Zr2CoAl3 (P63/mmc) | r2SCAN + SOC | orbital magnetic moment of zirconium with spins along c: -0.006 μ_B | orbital magnetic moment of cobalt with spins along c: 0.073 μ_B | orbital magnetic moment of cobalt with spins along the a axis: 0.062 μ_B
brookite (TiO₂), negative charge carriers (e⁻) | HSE06 + SOC | S at carrier concentration 1e+18 cm⁻³ and T = 600 K: -656 μV K⁻¹ | S at carrier concentration 1e+19 cm⁻³ and T = 600 K: -458 μV K⁻¹ | S at carrier concentration 1e+20 cm⁻³ and T = 600 K: -263 μV K⁻¹ | S at carrier concentration 1e+21 cm⁻³ and T = 600 K: -91 μV K⁻¹
SrNi2P2 (I4/mmm), neutral Ni vacancy, Ni-rich | r²SCAN | E_f (unrelaxed): 1.45 eV | total magnetic moment change ΔM: 0.0 μ_B
Au₆In (P4/mmm, #123) | r²SCAN | a-axis length: 4.074 Å | cell parameter along the c axis: 8.164 Å
Ni₃Ir₂Zn₂ (C2/m, #12) | r²SCAN | B: 197 GPa
Cu₂PdTe₂Se (C2/m, #12) | r²SCAN | electronic density of states N(EF) with SO coupling: 0.30 per eV per atom
Ba₃SrBi₂O₉ (P-3m1, #164) | r²SCAN (remark: has imaginary modes; without LO-TO splitting) | highest Γ-point phonon frequency: 712 1/cm
ScMg₃Ag₄ (P4/mmm, #123) | r²SCAN | G: 33.1 GPa | E-modulus: 86.3 GPa | Poisson ratio: 0.31 | ρ_calc: 6.14 g/cm3 | B: 74.0 GPa | A^U: 1.8
Zr₃NiRu₂Ga₃ (P-62m, #189) | r²SCAN | zirconium 4d occupation number per atom: 3.0 | band center ε_4d − EF of occupied Zr states: -2.37 eV | nickel 3d occupation number per atom: 8.8 | band center ε_3d − EF of occupied Ni states: -2.04 eV | ruthenium 4d occupation number per atom: 7.4 | band center ε_4d − EF of occupied Ru states: -2.40 eV
NaMgAl(SO₄)₃ (R3c, #161) | r²SCAN | EFG Vzz (S): -2.42 ×10²¹ V/m² | sulfur electric field gradient (EFG) asymmetry parameter: 0.50 | absolute value of eQV_zz/h at the sulfur nucleus: 4.06 MHz | max. NQR freq. (S): 2.12 MHz
KMgHBr2 (P4/mmm) | r²SCAN | m*_DOS (electrons): 0.33 m_e | effective DOS Nc (T = 300 K): 4.8e+18 cm^-3 | CB1–CB2 separation: 2.79 eV | mh: 0.97 m_e | DOS effective mass m*_DOS (holes): 0.91 m_e | effective density of states for holes at T = 300 K: 2.2e+19 cm^-3
Co₂Ti₃V(PO₄)₆ (P1, #1) | HSE06 | computed smallest valence-to-conduction band separation at the same k-point: 1.48 eV
Y3PdZn3Ge2 (P-62m), (10-10) surface, 11.8 Å film | HSE06 | vacuum work function: 3.0 eV
orthorhombic Al₂W₃O₁₂ | revPBE+D3 (remark: D3 may have made this false) | a-axis length: 12.579 Å | b: 9.119 Å | cell parameter along the c axis: 9.187 Å
SrIrGe₂ (R-3m, #166) | PET-OMAD-S (machine-learned potential) | ΔHf: -0.6 eV atom⁻¹
BaCuBiSe₃ (P-1, #2), substitutional Co on the Cu site, 1 out of 6 | DD-r2SCANH | computed largest spacing between adjacent energy levels near the Fermi level: 1.206 eV | computed energy of the lowest unoccupied state relative to the highest occupied state: 1.206 eV | cell spin magnetic moment: 2 μ_B | maximum atom-resolved spin moment: 1.926 μ_B